First-principles data

With r2SCAN, we obtain for SrPaMoO6 [P-31c] a formation energy relative to the convex hull of 174 meV atom⁻¹, a cohesive energy of 6.46 eV atom⁻¹, a crystal density of 6.09 g/cc and a SOC-corrected formation energy of -3.046 eV atom⁻¹.
Calculations on KHC5O4S2 [P21/c, no. 14] with r2SCAN+rVV10 yield a formation energy relative to the convex hull of 195 meV atom⁻¹, a cohesive energy of 5.30 eV atom⁻¹ and a crystal density of 1.99 g/cc.
Calculations on C13H9CoN5O5 [C2/c, no. 15] with r2SCAN+rVV10 yield a formation energy relative to the convex hull of 321 meV atom⁻¹, a cohesive energy of 5.18 eV atom⁻¹ and a crystal density of 2.01 g/cc.
With r2SCAN, we obtain for NaGdMo2O8 [I-4, no. 82] a formation energy relative to the convex hull of 0.0 meV atom⁻¹, a cohesive energy of 5.86 eV atom⁻¹ and a crystal density of 5.38 g/cc.